1. LiBaCoH6 (Cm): r²SCAN electronic permittivity 3.58, lowest optical vibration at Γ 146 cm⁻¹, highest vibration at Γ, with the longitudinal shift 1839 cm⁻¹
2. ZnIr2S4 (No. 227): r²SCAN electronic permittivity 10.58
3. Rb2Sr2W3O12 (No. 166): r²SCAN electronic permittivity 4.00, lowest optical vibration at Γ -22 cm⁻¹, highest vibration at Γ, with the longitudinal shift 955 cm⁻¹
4. CaBeB2O5 (No. 5): r²SCAN electronic permittivity 2.86
5. Ca2(CN2)F2 (No. 12): HSE06 electronic permittivity 2.42, lowest optical vibration at Γ 134 cm⁻¹, highest vibration at Γ, with the longitudinal shift 2215 cm⁻¹
6. hexagonal lithium strontium phosphate: r²SCAN electronic permittivity 2.60
7. TlNdTe2 (No. 166): r²SCAN electronic permittivity 9.05
8. PbBiHg2F7 (No. 1): HSE06 electronic permittivity 2.93, lowest optical vibration at Γ 34 cm⁻¹, highest vibration at Γ, with the longitudinal shift 463 cm⁻¹
9. lithium azide (LiN3): HSE06 electronic permittivity 2.69, lowest optical vibration at Γ 102 cm⁻¹, highest vibration at Γ, with the longitudinal shift 2357 cm⁻¹
10. lithium hexafluorohafnate (No. 162): r²SCAN electronic permittivity 2.23, lowest optical vibration at Γ 157 cm⁻¹, highest vibration at Γ, with the longitudinal shift 606 cm⁻¹
11. thallium metaborate (No. 4): r²SCAN electronic permittivity 3.80
12. CaAlTcO6 (F-43m): r²SCAN electronic permittivity 6.84, lowest optical vibration -139 cm⁻¹, highest vibration at Γ, with the longitudinal shift 926 cm⁻¹
13. lead fluoroiodide (No. 62): r²SCAN electronic permittivity 5.50
14. Cs3LuF6 (No. 225): r²SCAN electronic permittivity 2.15, lowest optical vibration at Γ -84 cm⁻¹, highest vibration at Γ, with the longitudinal shift 506 cm⁻¹
15. Ba2LaVO6 (No. 36): r²SCAN electronic permittivity 3.53, lowest optical vibration at Γ 55 cm⁻¹, highest vibration at Γ, with the longitudinal shift 856 cm⁻¹, mean frequency of the polar vibrations 126 cm⁻¹
16. Li3AuTe2 (No. 167): r²SCAN electronic permittivity 6.95
17. KBO2 (R-3c): r²SCAN electronic permittivity 2.35
18. KMgScTe3 (No. 63): r²SCAN electronic permittivity 6.40, lowest optical vibration 35 cm⁻¹, highest vibration at Γ, with the longitudinal shift 304 cm⁻¹, largest principal refractive index 2.70, largest principal Born charge of Sc 4.92 e
19. TaPtIn (No. 216): r²SCAN electronic permittivity 19.55, lowest optical vibration at Γ 151 cm⁻¹, top vibration frequency 202 cm⁻¹
20. molybdenum diselenide (No. 160): HSE06+D3 electronic permittivity 13.51, lowest optical vibration at Γ 183 cm⁻¹, highest vibration at Γ, with the longitudinal shift 378 cm⁻¹ [experiment: MoSe2 (2H, P63/mmc): electronic permittivity = 17.1 (in the basal plane, infrared reflectivity)]
21. BaSbAsO6 (No. 149): r²SCAN electronic permittivity 3.29, lowest optical vibration at Γ 94 cm⁻¹, highest vibration at Γ, with the longitudinal shift 718 cm⁻¹
22. Ge2P2S6 (P21/c): r²SCAN electronic permittivity 6.52
23. ThOSe (P4/nmm): r²SCAN electronic permittivity 7.54
24. RaTiO3 (No. 194): HSE06 electronic permittivity 4.05, lowest optical vibration at Γ -181 cm⁻¹, highest vibration at Γ, with the longitudinal shift 695 cm⁻¹